At the DFT-LDA level, In3Ag4MgCa2 [#115] shows a lowest optical phonon frequency at Γ (imaginary shown as negative) of 42.62 cm⁻¹. At the r2SCAN meta-GGA level, Co2NiAl4 [R-3m] shows a reflectivity at 450 nm of 39 %, a reflectivity at 550 nm of 49 %, a reflectivity at 633 nm of 56 % and a reflectivity at 650 nm of 58 %.